DFT results

| Crystal | Space group | Theory | Result |
|---|---|---|---|
| monoclinic Hf<sub>4</sub>Zr<sub>2</sub>CN<sub>5</sub> | C2/m, monoclinic | PET-OMat-S (machine-learned potential) | conventional cell volume 287.5 Å³; number of atoms in the cell 24 |
| La2Dy4O9 | Cm | DFT-r2SCAN | conventional cell volume (Z = 2) 442.8 Å³ |